## SnSi3 (space group P3m1)
AM05 results
unit cell volume: 93.71 Å³
number of formula units Z: 1

## SnTiS₄ (space group C2/m, No. 12)
optB88-vdW results
volume of the unit cell (12 atoms): 262.5 Å³

## AlB2-type magnesium diboride (space group P6/mmm, No. 191)
OFR2 results
volume of the unit cell (Z = 1): 28.62 Å³

## NbTa₂PO₁₀ (space group Pm, No. 6)
PET-OMat-S (machine-learned potential) results
unit cell volume (Z = 1): 188.2 Å³
volume per atom: 13.45 Å³